Computed values

Q: What does r2SCAN+rVV10 give for Pd5S2 (C2/c)?
A: The volume of the conventional unit cell (Z = 4) is 420.0 Å³ and the volume per atom is 15.00 Å³.

Task: estimate the SCAN+rVV10 result for ordered In0.75Al0.25As (P3m1).
Answer: cell volume V 213.0 Å³ and number of atoms in the cell 8

Q: What does GGA-PBE give for CuSbBr4 (P2/m)?
A: The conventional cell volume is 187.0 Å³, the number of atoms in the cell is 6 and the volume per atom is 31.17 Å³.

Task: estimate the GGA-PBE result for HfSi4C5 (R3m).
Answer: unit cell volume (hexagonal axes) 346.3 Å³, number of formula units Z 3 and volume per atom 11.54 Å³

Q: What does r²SCAN give for Lu5Pb3 (P63/mcm)?
A: The unit cell volume (Z = 2) is 432.3 Å³ and the volume per atom is 27.02 Å³.

Task: estimate the TM result for PbN3Br (P21/m).
Answer: unit cell volume 178.8 Å³ and number of atoms in the cell 10

Q: What does r²SCAN give for Y2OsRh (Fm-3m)?
A: The unit-cell volume is 316.2 Å³ and the number of formula units Z is 4.

Q: What does GGA-PBEsol give for AuInSb2 (P4/mmm)?
A: The volume of the unit cell is 97.28 Å³, the number of atoms in the cell is 4 and the volume per atom is 24.32 Å³.

Task: estimate the AM05 result for Hf2GaC (P63/mmc).
Answer: volume of the conventional unit cell (Z = 2) 126.9 Å³

Q: What does SevenNet-0 (machine-learned potential) give for InGaNSb (Pmm2) (remark: doubtful: it relaxed to a cell whose proportions differ from the given one's by over 8%)?
A: The unit-cell volume (Z = 1) is 90.48 Å³.

Q: What does r2SCAN-L give for Al4PN2Sb (P-4m2)?
A: The cell volume (8 atoms) is 128.2 Å³.

Task: estimate the r2SCAN+rVV10 result for CsRu4P3 (P4/mmm).
Answer: unit cell volume (Z = 1) 153.8 Å³